compound & symmetry & theory & net moment [μB per formula unit] \\
\hline
Cm$_6$TeO$_{12}$ & R-3 & r2SCAN & 0.00 \\